compound  symmetry  method  result
Er2SiO4Se  Pbcm, No. 57  r2SCAN meta-GGA  hole mass (along b) 0.32 m_e; hole mass (along c) 16 m_e; hole mass (along a) 19 m_e
CaZnAs  C2/m, No. 12  r2SCAN meta-GGA  hole mass (at 2° from the normal to the bc plane) 0.14 m_e; hole mass (along b) 0.39 m_e; hole mass (at 2° from c) 0.90 m_e
HgNpVI6  P312, No. 149  r²SCAN+U+rVV10  hole mass (in the ab plane) 1.1 m_e; hole mass (along c) 0.43 m_e
RbBa2Cr2Cl11  I4/mmm  r²SCAN+U+rVV10  hole mass (in the ab plane) 4.8 m_e; hole mass (along c) 1.5 m_e
MgPu2Cl6  C2/m, No. 12  r²SCAN+rVV10  hole mass (along b) 3.9 m_e
seligmannite PbCuAsS3  -  r2SCAN meta-GGA  hole mass (along a) 0.43 m_e; hole mass (along c) 1.9 m_e; hole mass (along b) 2.9 m_e
Se2S  P1, No. 1  r²SCAN+rVV10  hole mass (at 26° from [110]) 0.55 m_e; hole mass (at 28° from the normal to the ac plane) 0.89 m_e; hole mass (at 16° from c) 3.0 m_e
LaC2BrO6  C2/c, No. 15  r2SCAN meta-GGA  hole mass (normal to the ab plane) 12 m_e; hole mass (along a) 30 m_e; hole mass (along b) 45 m_e